{"formula": "YCoGa", "sg": "Pnma", "xc": "r2SCAN", "cell volume V [Å³]": 218.3, "number of atoms in the cell": 12}
{"formula": "LiZrPdTl", "sg": "F-43m", "xc": "r2SCAN+rVV10", "cell volume V (16 atoms) [Å³]": 277.0, "volume per atom [Å³]": 17.31}
{"formula": "CsAgPoTe", "sg": "P4/nmm", "xc": "r2SCAN+rVV10", "cell volume V (8 atoms) [Å³]": 293.1}
{"formula": "rock-salt YbS", "sg": "Fm-3m", "xc": "RPBE", "cell volume V (Z = 4) [Å³]": 182.6}
{"formula": "Ti2Al", "sg": "Cmmm", "xc": "r2SCAN", "cell volume V (12 atoms) [Å³]": 199.8}
{"formula": "Mg3ZnIn2", "sg": "Amm2", "xc": "r2SCAN", "cell volume V [Å³]": 260.2, "number of atoms in the cell": 12}
{"formula": "K2SrCeF8", "sg": "I-4m2", "xc": "r2SCAN", "cell volume V [Å³]": 393.4, "number of formula units Z": 2}
{"formula": "MoFeGaC", "sg": "P-3m1", "xc": "r2SCAN", "cell volume V [Å³]": 95.68, "number of atoms in the cell": 8}
{"formula": "Mg2Ni3Ga4", "sg": "Fmmm", "xc": "r2SCAN", "cell volume V (36 atoms) [Å³]": 528.1}
{"formula": "NbNi2Ga", "sg": "P4/mmm", "xc": "SCAN", "cell volume V (4 atoms) [Å³]": 51.28}
{"formula": "Sc5GaN6", "sg": "P-3m1", "xc": "MACE-MPA-0 (machine-learned potential)", "cell volume V (12 atoms) [Å³]": 134.0, "volume per atom [Å³]": 11.17}
{"formula": "AgCuCdSiS4", "sg": "Pc", "xc": "HSE06+D3", "cell volume V [Å³]": 319.8, "number of atoms in the cell": 16, "volume per atom [Å³]": 19.99}
{"formula": "La2Y2O", "sg": "P4/mmm", "xc": "r2SCAN+rVV10", "cell volume V [Å³]": 132.5, "number of formula units Z": 1}
{"formula": "TeSeO4", "sg": "C222_1", "xc": "PBEsol", "cell volume V (Z = 4) [Å³]": 339.6}
{"formula": "Pb2CdSnTe4", "sg": "R-3m", "xc": "r2SCAN", "cell volume V (hexagonal axes) [Å³]": 778.6, "number of atoms in the cell": 24, "volume per atom [Å³]": 32.44}
{"formula": "Mg3CdSSeTe2", "sg": "Pmm2", "xc": "PET-MAD-S 1.6+D3(BJ) (machine-learned potential)", "cell volume V [Å³]": 230.6, "number of atoms in the cell": 8}
{"formula": "CaCu4Ga", "sg": "P-6m2", "xc": "r2SCAN", "cell volume V (6 atoms) [Å³]": 91.86, "volume per atom [Å³]": 15.31}
{"formula": "KLiHgAs", "sg": "R3m", "xc": "mBEEF", "cell volume V (hexagonal axes, 12 atoms) [Å³]": 321.2, "volume per atom [Å³]": 26.77}
{"formula": "MoRuCo", "sg": "P2_1/m", "xc": "MACE-MPA-0 (machine-learned potential)", "cell volume V (Z = 2) [Å³]": 79.70}
{"formula": "1T-SnS2", "xc": "PBE+D3", "cell volume V (3 atoms) [Å³]": 69.98, "volume per atom [Å³]": 23.33}
{"formula": "Nb10Ga7", "sg": "P-31m", "xc": "PBEsol", "cell volume V (Z = 1) [Å³]": 280.5}
{"formula": "Pb3Se2Te", "sg": "P31m", "xc": "N12", "cell volume V (12 atoms) [Å³]": 461.0, "volume per atom [Å³]": 38.42}
{"formula": "Nb3VRh4In2", "sg": "Amm2", "xc": "r2SCAN", "cell volume V [Å³]": 328.1, "number of atoms in the cell": 20}
{"formula": "Al4N3As", "sg": "Pmm2", "xc": "r2SCAN", "cell volume V (8 atoms) [Å³]": 101.2, "volume per atom [Å³]": 12.65}
{"formula": "rhombohedral Sb2Se3", "sg": "R-3m", "xc": "r2SCAN", "cell volume V (hexagonal axes) [Å³]": 425.1, "number of atoms in the cell": 15}
{"formula": "BaPb", "sg": "Cmcm", "xc": "r2SCAN", "cell volume V (Z = 4) [Å³]": 334.0}
{"formula": "rutile-type MoO2", "xc": "PBEsol", "cell volume V [Å³]": 64.65, "number of formula units Z": 2, "volume per atom [Å³]": 10.78}
{"formula": "Ba2Tb2Co4O11", "sg": "P2", "xc": "r2SCAN+U", "cell volume V (38 atoms) [Å³]": 455.6, "volume per atom [Å³]": 11.99}
{"formula": "V7Cr", "sg": "I4/mmm", "xc": "PBEsol", "cell volume V (16 atoms) [Å³]": 202.9, "volume per atom [Å³]": 12.68}
{"formula": "CuZrSnS4", "sg": "Imma", "xc": "r2SCAN", "cell volume V [Å³]": 591.4, "number of atoms in the cell": 28}
{"formula": "CuCoCl3I", "sg": "P1", "xc": "SevenNet-l3i5 (machine-learned potential)", "cell volume V (6 atoms) [Å³]": 182.4, "volume per atom [Å³]": 30.40}
{"formula": "Hf3VS8", "sg": "R-3m", "xc": "rev-vdW-DF2", "cell volume V (hexagonal axes, 36 atoms) [Å³]": 769.8, "volume per atom [Å³]": 21.38}